Calculated properties

With r2SCAN+rVV10 shifted to the HSE06 gap, we obtain for NaAgZrTe3 [P21/m] a computed onset–gap separation (E_onset − E_gap) of 0.41 eV, a threshold energy for direct absorption of 10 per micrometer of 1.29 eV, an α at 589 nm (direct transitions only) of 21 per μm and a limiting efficiency of a 0.5-micrometre-thick solar cell based on the direct absorption spectrum of 12.2 %.
Calculations on WCaO4 [I4_1/a, No. 88] (uniaxial strain ∥ [001]: +1.5%) with r²SCAN yield an average transverse strain of -0.313 %.
Calculations on AuS2O6F2 [P-1, No. 2] with r2SCAN+rVV10 yield a Curie-Weiss temperature θCW of -40 K.
Calculations on Ag4Sc5Y [P4/mmm, No. 123] with r²SCAN yield an Y 4d PDOS at EF (states/eV/Y atom) of 0.97, a Sc 3d PDOS at EF (states/eV/Sc atom) of 0.89 and an Ag 4d PDOS at EF (states/eV/Ag atom) of 0.061.
With GGA-PBEsol, we obtain for a (010) slab of MnCO3 [P2/c, No. 13] (14.3 Å thick) (remark: not the ground state) a CBM depth below vacuum of 3.76 eV.
Calculations on TlSrHoCl6 [P-31c] with r2SCAN+rVV10 yield a hole eff. mass (ab plane) of 0.94 mₑ and an effective mass of holes in the c direction of 0.98 mₑ.
With r²SCAN, we obtain for IrLa2Ca2 [P4/mmm, No. 123] a per-atom electron population of the occupied La(5d) states of 2.3, a band center ε_5d − EF of occupied La states of -1.73 eV, a per-atom electron population of the occupied La(4f) states of 0.2, a band center ε_4f − EF of occupied La states of -2.04 eV, a per-atom electron population of the occupied Ir(5d) states of 8.1 and a band center ε_5d − EF of occupied Ir states of -2.86 eV.
With r2SCAN+rVV10, we obtain for matlockite-type BaHBr a per-atom electron population of the occupied Ba(5p) states of 6.0, an occupied Ba 5p band centre relative to the VBM of -11.59 eV, a per-atom electron population of the occupied H(1s) states of 1.7, an occupied H 1s band centre relative to the VBM of -0.70 eV, a per-atom electron population of the occupied Br(4p) states of 5.8 and an occupied Br 4p band centre relative to the VBM of -2.30 eV.